Calculated properties

1. HfTiGe₂Si₂ in F222: PET-MAD-S 1.6 (machine-learned potential) cell volume 382.6 Å³, number of formula units Z 4
2. Ti2Se5 in P-1: r²SCAN+rVV10 cell volume 618.0 Å³, number of atoms in the cell 28
3. BiTe in F-43m: GFN1-xTB (tight binding) unit cell volume (Z = 4) 364.1 Å³
4. Ag2SiSe3 in Cmc21: r2SCAN meta-GGA volume of the unit cell 593.8 Å³, number of formula units Z 4, volume per atom 24.74 Å³
5. GeSnO₃ in Pm3̄m: LAK cell volume 66.56 Å³, number of atoms in the cell 5, volume per atom 13.31 Å³
6. Ba₃Gd₂Lu₂O₉ in R3: DFT (PBE) volume of the conventional unit cell (hexagonal axes, 48 atoms) 829.0 Å³
7. InRuAs in P6̄2m: r2SCAN meta-GGA volume of the unit cell (9 atoms) 157.3 Å³, volume per atom 17.47 Å³
8. Hf₃ZrS₄Se₄ in Pm: PET-MAD-S 1.6+D3(BJ) (machine-learned potential) unit cell volume 288.0 Å³, number of formula units Z 1
9. BaCa₃Pd in I4mm: r2SCAN meta-GGA conventional cell volume 398.8 Å³, number of formula units Z 2
10. VSn₂S₃Se₃ in R3: rev-vdW-DF2 volume of the conventional unit cell (hexagonal axes) 635.9 Å³, number of atoms in the cell 27
11. CaSO₄ in I4₁/a: r2SCAN meta-GGA volume of the unit cell 273.6 Å³, number of atoms in the cell 24
12. Zn2PN3 in Cmc21: SCAN unit cell volume (Z = 4) 249.4 Å³, volume per atom 10.39 Å³
13. BaSrCaRuO₆ in F4̄3m: HSE06 hybrid DFT (remark: not the ground state) unit cell volume 562.2 Å³, number of formula units Z 4, volume per atom 14.06 Å³
14. InSnBi in F4̄3m: PET-OMat-S (machine-learned potential) unit cell volume 419.9 Å³, number of atoms in the cell 12
15. HfZrSi2C4 in P3m1: DFT (PBEsol) unit-cell volume 104.5 Å³, number of atoms in the cell 8, volume per atom 13.06 Å³
16. C₁₆H₁₆CaO₅S in Cmc2₁: r²SCAN+rVV10 cell volume 1587 Å³, number of formula units Z 4
17. SiC in Cm: GFN1-xTB (tight binding) cell volume (Z = 6) 134.6 Å³
18. BeS2 in Pa-3: r2SCAN meta-GGA volume of the unit cell (Z = 4) 170.5 Å³
19. CsBaInTe₃ in Cmcm: r2SCAN meta-GGA conventional cell volume (Z = 4) 1108 Å³
20. Ba₂Ag₄InSi₃ in P4̄m2: DFT (PBEsol) volume of the conventional unit cell 221.6 Å³, number of atoms in the cell 10
21. KTiO(NO₃)₃ in P2₁: r²SCAN+rVV10 cell volume 413.4 Å³, number of formula units Z 2, volume per atom 13.78 Å³
22. CaCN₂ in R3̄m: rSCAN conventional cell volume (hexagonal axes, Z = 3) 172.9 Å³, volume per atom 14.40 Å³
23. YCu2 in Imma: RPBE cell volume (12 atoms) 224.9 Å³
24. SrFeGa₄ in Pmma: r2SCAN meta-GGA volume of the unit cell (12 atoms) 229.7 Å³
25. Ag6NBr3 in Fm-3m: PET-OMat-S (machine-learned potential) cell volume 929.0 Å³, number of atoms in the cell 40
26. CeNi₂Si₃ in I4/mmm: r2SCAN meta-GGA volume of the unit cell (24 atoms) 369.4 Å³, volume per atom 15.39 Å³
27. Ti₂SiSn in P6̄m2: DFT (PBEsol) conventional cell volume (4 atoms) 68.46 Å³
28. BaPtGaO in P4/nmm: r2SCAN meta-GGA unit cell volume (8 atoms) 154.2 Å³
29. YInAlN3 in P4mm: PET-OMat-S (machine-learned potential) cell volume (12 atoms) 149.2 Å³
30. RbLiSiF6 in P312: PET-MAD-S 1.6 (machine-learned potential) volume of the unit cell 130.8 Å³, number of atoms in the cell 9
31. Sn₄S₇Te in R3m: r2SCAN meta-GGA volume of the unit cell (hexagonal axes) 900.5 Å³, number of atoms in the cell 36
32. Nb₃VCu₈ in C2/m: DFT (PBEsol) (remark: doubtful: it relaxed to a cell whose proportions differ from the given one's by over 8%) cell volume V (Z = 2) 315.1 Å³, volume per atom 13.13 Å³